DFT results

Task: estimate the PBEsol result for orthorhombic SnPb3S4 in Amm2.
Answer: cell volume V 393.6 Å³, number of formula units Z 2 and volume per atom 24.60 Å³

Q: What does r²SCAN give for KNdW2O8 in C2/m?
A: The cell volume V (48 atoms) is 670.1 Å³ and the volume per atom is 13.96 Å³.